We ran DFT-r2SCAN on BaCaRu2Si2 (space group P4mm) and found that its shear modulus is 29.5 GPa, its Young's modulus is 69.9 GPa, its Poisson ratio is 0.18, its density is 5.15 g/cm³, its hydrostatic bulk modulus is 18.8 GPa and its universal anisotropy index is 6.5.